We ran r2SCAN on Dy2Ir3Ge5 (space group Ibam) and found that its mean interband ε2 from 800 to 2500 nm is 27. When YZr2InN (space group P4/mmm) is calculated with r2SCAN, the mean interband ε2 from 800 to 2500 nm is 19. We ran r2SCAN+rVV10 on TiIrTe4 (space group P2/m) and found that its mean interband ε2 from 800 to 2500 nm is 13. When Sr2Ir2Ga (space group C2/c) is calculated with r2SCAN, the mean interband ε2 from 800 to 2500 nm is 21. We ran r2SCAN on La2Pd6Si (space group R-3m) and found that its mean interband ε2 from 800 to 2500 nm is 25. When CoIr3 (space group Imm2) is calculated with r2SCAN, the mean interband ε2 from 800 to 2500 nm is 58. When PuAuBi2 (space group P4/nmm) is calculated with r2SCAN+rVV10, the mean interband ε2 from 800 to 2500 nm is 45. We ran r2SCAN on D024 HfPt3 (space group P6_3/mmc) and found that its mean interband ε2 from 800 to 2500 nm is 22. We ran r2SCAN on SrZn2Sn2 (space group P4/nmm) and found that its mean interband ε2 from 800 to 2500 nm is 14. We ran r2SCAN+rVV10 on LiTl3Sb2Se6 (space group C2/m) and found that its mean interband ε2 from 800 to 2500 nm is 11. We ran r2SCAN on CrFeIr2 (space group P4/mmm) and found that its mean interband ε2 from 800 to 2500 nm is 44. When YbOs2Al10 (space group Cmcm) is calculated with r2SCAN, the mean interband ε2 from 800 to 2500 nm is 29. When ScNiAl5 (space group P4/mmm) is calculated with r2SCAN, the mean interband ε2 from 800 to 2500 nm is 17. When La2Pd4SnSb3 (space group P-4m2) is calculated with r2SCAN, the mean interband ε2 from 800 to 2500 nm is 25. When Sc6PdC4 (space group Cmcm) is calculated with r2SCAN, the mean interband ε2 from 800 to 2500 nm is 16. When Zr3Co2AuAl3 (space group P-62m) is calculated with r2SCAN, the mean interband ε2 from 800 to 2500 nm is 30. When Pd12CuBi3 (space group P4/mmm) is calculated with r2SCAN, the mean interband ε2 from 800 to 2500 nm is 56. When Rh2Zn4GeSi (space group P-6m2) is calculated with r2SCAN, the mean interband ε2 from 800 to 2500 nm is 12. When ZrPtIn2 (space group Cmcm) is calculated with r2SCAN, the mean interband ε2 from 800 to 2500 nm is 38. When Nb2PtGa (space group Pmmm) is calculated with r2SCAN, the mean interband ε2 from 800 to 2500 nm is 34. We ran r2SCAN on Sc2CuAs (space group P2_1/m) and found that its mean interband ε2 from 800 to 2500 nm is 18. When Zr3Sn (space group Pmmn) is calculated with r2SCAN, the mean interband ε2 from 800 to 2500 nm is 41. We ran r2SCAN on PuMnGe (space group P6_3/mmc) and found that its mean interband ε2 from 800 to 2500 nm is 25. When Cu2SbTe2 (space group P6_3/mmc) is calculated with r2SCAN+rVV10, the mean interband ε2 from 800 to 2500 nm is 47. We ran r2SCAN on AuSnNb2S4 (space group P-3m1) and found that its mean interband ε2 from 800 to 2500 nm is 6.9. We ran r2SCAN on Sc3Ni4Ge2Si2 (space group Immm) and found that its mean interband ε2 from 800 to 2500 nm is 25. We ran r2SCAN on Pd4Au3Ga2 (space group C2/m) and found that its mean interband ε2 from 800 to 2500 nm is 31. When ScZrAu2Ga2 (space group P-6m2) is calculated with r2SCAN, the mean interband ε2 from 800 to 2500 nm is 24. We ran r2SCAN on Ca2Pd6Ge (space group C2/m) and found that its mean interband ε2 from 800 to 2500 nm is 44. When AuSnSe (space group Pnma) is calculated with r2SCAN+rVV10, the mean interband ε2 from 800 to 2500 nm is 23. We ran r2SCAN on LaOsGeSi (space group P2_1/m) and found that its mean interband ε2 from 800 to 2500 nm is 19. We ran r2SCAN on Pt3Cu5 (space group Cmmm) and found that its mean interband ε2 from 800 to 2500 nm is 34.